With PBEsol, we obtain for CrB-type niobium monoboride (under +3.38% shear between [010] and [001]) a mean nearest-neighbour distance of 2.115 Å, a d_min(B–first shell) of 1.846 Å and a maximum first-shell B–neighbour separation r_max of 1.912 Å.
With PBEsol, we obtain for rhombohedral NaInSe₂ (space group R3̄m) (+3.6% biaxial strain in (0001), no Poisson relaxation) a mean nearest-neighbour distance of 2.879 Å, a d_min(In–first shell) of 2.810 Å and a maximum first-shell In–neighbour separation r_max of 2.810 Å.
Calculations on antifluorite Na2Se (space group Fm-3m) (+3% biaxial strain in the (001) plane, other dimensions held) with PBEsol yield a mean nearest-neighbour distance of 2.995 Å, a d_min(Na–first shell) of 2.995 Å and a maximum first-shell Na–neighbour separation r_max of 2.995 Å.
With PBEsol, we obtain for rhombohedral GaAlN₂ (space group R3m) (+1% strain along the [11̄00] axis, no transverse cell relaxation) a mean nearest-neighbour distance of 1.911 Å, a d_min(N–first shell) of 1.893 Å and a maximum first-shell N–neighbour separation r_max of 1.962 Å.